PuZnPN [R-3m, rhombohedral] / DFT (r2SCAN) / cell volume V (hexagonal axes, Z = 6): 396.5 Å³ / volume per atom: 16.52 Å³